Calculated properties

orthorhombic Na2SiSe3 (Cmc2_1) / DFT-r2SCAN / unit cell volume (24 atoms) 667.0 Å³
tetragonal ordered Mg0.5Zn0.5SiP2 (I-4) / PET-OMAD-S (machine-learned potential) / cell volume 315.8 Å³ / number of atoms in the cell 16 / volume per atom 19.74 Å³
CsRbThBaS4 (P2/m) / DFT-HSE06 / unit-cell volume (8 atoms) 264.7 Å³
KYTe2 (R-3m) / DFT (LDA) / cell volume V (hexagonal axes) 395.6 Å³ / number of atoms in the cell 12